First-principles data

According to r²SCAN+rVV10, Si0.534C0.318N0.148:H glass (12 at.% H, 2.690 g/cc) (remark: a learned potential made the glass) has a tensile modulus of 226 GPa, an average bond length d_avg of 1.910 angstrom, a formation energy per atom (E_form) of -0.140 eV/atom and a p of -4.2 GPa. According to r2SCAN, SrZn5 (space group P6/mmm) has an enthalpy of formation of -0.23 eV/atom. According to r2SCAN, intermetallic Y2Ni2Zn15 (space group R-3m) has an interband ε_2 at 3 eV of 14 and an interband ε_2 at 5 eV of 7.9. According to r²SCAN+rVV10, Ta2Te3 (tantalum telluride) (space group C2/m) has a Ta 5d partial density of states at the Fermi level per eV per Ta atom of 0.51, a Te 5s partial density of states at the Fermi level per eV per Te atom of 0.007 and a Te 5p partial density of states at the Fermi level per eV per Te atom of 0.16. At the HSE06+BSE level, gamma-silicon nitride (space group Fd-3m) (uniaxial strain ∥ [111]: +4.5%) shows an index of refraction at 589 nm (excitons included) of 2.302. Experiment gives unstrained Si3N4 (amorphous) a refractive index of 2.02 (at 633 nm). At the HSE06 level, niobium at the tungsten position (NbW) in 3R-tungsten diselenide shows a transition level ε(0/−) measured from the VBM of 0.09 eV and a transition level ε(0/−) measured down from the CBM of 1.45 eV. According to PBEsol, intermetallic Mg6PtGa2 (space group P-62m) has a lowest optical phonon frequency at Γ (imaginary shown as negative) of 59.96 cm⁻¹. At the r2SCAN level, YNi4Rh (space group Cmmm) shows an Y 4d partial density of states at the Fermi level per eV per Y atom of 0.26, a Ni 3d partial density of states at the Fermi level per eV per Ni atom of 0.82 and a Rh 4d partial density of states at the Fermi level per eV per Rh atom of 0.96.